DFT results

r2SCAN gives pyrite-type PtBi2 (Pa-3) a conventional cell volume of 310.8 Å³ and a number of atoms in the cell of 12.
PBEsol gives Zr3Rh6Fe2Co (C2/m) (remark: not the ground state) a volume of the unit cell (24 atoms) of 346.3 Å³ and a volume per atom of 14.43 Å³.
PBE gives cubic antiperovskite K3BrO a unit-cell volume (5 atoms) of 146.4 Å³.
OFR2 gives InNbTiC (P-3m1) a unit cell volume of 121.6 Å³ and a number of formula units Z of 2.
r2SCAN+rVV10 gives MoP2 (Cmc21) a unit cell volume (12 atoms) of 175.9 Å³.
PBEsol predicts that CuSrTeF (P4/nmm) has a unit-cell volume (Z = 2) of 159.7 Å³.
PBE predicts that MoTi3Zr3N7 (Cm) has a unit-cell volume (28 atoms) of 303.2 Å³.
N12 gives NiRu4Ge5 (C2/m) a cell volume (20 atoms) of 267.3 Å³ and a volume per atom of 13.37 Å³.